[HSE06 hybrid DFT] orthorhombic Mg2Rh3In [#65], -2.25% [100] uniaxial strain: electronic density of states near the Fermi level (within about 0.2 eV) = 0.316 states/eV per atom, energy relative to the unstrained structure = 4.643 meV/atom, uniaxial tensile stress (negative in compression) = -4.441 GPa